First-principles data

At the r²SCAN+rVV10 level, Hg2ZnGeTe4 (No. 121) shows a cell volume (Z = 2) of 539.7 Å³ and a volume per atom of 33.73 Å³.
At the r2SCAN level, norbergite-type Al3BO6 shows a cell volume (Z = 4) of 330.4 Å³.
At the PBE level, ordered In0.5Ga0.5N (No. 156) shows a cell volume of 55.62 Å³ and a number of atoms in the cell of 4.
According to PBEsol, ordered Hf0.25Ti0.75N (No. 166) has a cell volume (hexagonal axes) of 236.2 Å³, a number of atoms in the cell of 24 and a volume per atom of 9.840 Å³.
At the r2SCAN level, Re2CoGaGe4 (rhenium cobalt gallium germanide) (No. 118) shows a cell volume of 481.9 Å³, a number of formula units Z of 4 and a volume per atom of 15.06 Å³.
At the r²SCAN+D3(BJ)-ATM level, YScCu2O2S2 (No. 99) shows a cell volume of 113.5 Å³ and a number of formula units Z of 1.
According to r²SCAN+rVV10, CsNaS (cesium sodium sulfide) (No. 129) has a cell volume (Z = 2) of 176.5 Å³.
At the r²SCAN+rVV10 level, SbSiSe (P4/nmm) shows a cell volume of 134.7 Å³ and a number of atoms in the cell of 6.
At the r2SCAN level, the Zr-Ru compound Zr3Ru (No. 121) shows a cell volume of 657.6 Å³, a number of formula units Z of 8 and a volume per atom of 20.55 Å³.
At the r2SCAN level, Na2Th8(CN2)5N8 (No. 166) shows a cell volume (hexagonal axes) of 1600 Å³, a number of atoms in the cell of 99 and a volume per atom of 16.16 Å³.
According to EAM (force field), the Pt-Cu compound Pt5Cu7 (No. 65) has a cell volume (24 atoms) of 302.0 Å³.
At the MACE-MPA-0 (machine-learned potential) level, CuPt (Pmma) shows a cell volume of 55.37 Å³, a number of formula units Z of 2 and a volume per atom of 13.84 Å³.
According to HSE06, K2HfSi3O9 (No. 176) has a cell volume of 427.2 Å³ and a number of formula units Z of 2.
According to r²SCANh, α-LiGaO2 (R-3m) has a cell volume (hexagonal axes) of 104.5 Å³ and a number of atoms in the cell of 12.
At the PET-OMat-S (machine-learned potential) level, Y2NbVO8 (yttrium niobium vanadium oxide) (No. 82) shows a cell volume (Z = 2) of 300.6 Å³ and a volume per atom of 12.52 Å³.
At the vdW-DF-cx level, alpha-LiAlO2 (No. 166) shows a cell volume (hexagonal axes) of 99.42 Å³ and a number of formula units Z of 3.
According to SevenNet-l3i5 (machine-learned potential), NbSiC2 (No. 160) has a cell volume (hexagonal axes, Z = 3) of 148.8 Å³.
According to PBEsol, Ag2MnGaSe4 (C2) has a cell volume (16 atoms) of 383.9 Å³.
According to PET-MAD-S 1.6 (machine-learned potential), In3Al2P5 (indium aluminum phosphide) (No. 12) has a cell volume of 375.6 Å³, a number of formula units Z of 2 and a volume per atom of 18.78 Å³.
According to PBEsol, HfZr3Cu2 (P4mm) has a cell volume (6 atoms) of 111.3 Å³ and a volume per atom of 18.55 Å³.
According to rev-vdW-DF2, Pb2NbO2(SeO3)2Cl (No. 4) has a cell volume of 464.0 Å³, a number of formula units Z of 2 and a volume per atom of 16.57 Å³.
According to MACE-MPA-0 (machine-learned potential), Na2Se (sodium selenide) (No. 194) has a cell volume of 140.8 Å³ and a number of atoms in the cell of 6.
According to PBE, Li2ZrWO6 (R3) has a cell volume (hexagonal axes, 30 atoms) of 330.9 Å³ and a volume per atom of 11.03 Å³.
According to PET-MAD-S 1.6 (machine-learned potential), ScZnGa2 (R-3m) has a cell volume (hexagonal axes, Z = 3) of 212.1 Å³.
At the r2SCAN level, Y2InGaO6 (yttrium indium gallium oxide) (No. 187) shows a cell volume of 132.8 Å³, a number of formula units Z of 1 and a volume per atom of 13.28 Å³.
According to rev-vdW-DF2, PdSBr (C2/m) has a cell volume of 274.9 Å³ and a number of atoms in the cell of 12.
At the PET-OMAD-S (machine-learned potential) level, ordered Ge0.25Si0.75 (No. 10) shows a cell volume (8 atoms) of 164.9 Å³.
According to PBEsol, W3MoO12 (Pmm2) has a cell volume of 222.4 Å³ and a number of formula units Z of 1.
At the r2SCAN level, NaHF2 (No. 166) shows a cell volume (hexagonal axes, 12 atoms) of 140.1 Å³.
According to PBE, Ba3HfZr2O9 (P4/mmm) has a cell volume (15 atoms) of 225.5 Å³.
According to SevenNet-0 (machine-learned potential), Cs2OsO2F4 (No. 12) has a cell volume of 357.4 Å³ and a number of formula units Z of 2.
According to r2SCAN, Sr2Ca3Si2N6 (C2/m) has a cell volume of 392.9 Å³ and a number of formula units Z of 2.